At the HSE06 + SOC level, conduction electrons in intermetallic SrCaZnBi2 [Cmc2_1, no. 36] shows a Seebeck coefficient S at T = 600 K and doping concentration 1e+18 cm⁻³ of -21 uV/K, a Seebeck coefficient S at T = 600 K and doping concentration 1e+19 cm⁻³ of -33 uV/K, a Seebeck coefficient S at T = 600 K and doping concentration 1e+20 cm⁻³ of -84 uV/K and a Seebeck coefficient S at T = 600 K and doping concentration 1e+21 cm⁻³ of -31 uV/K.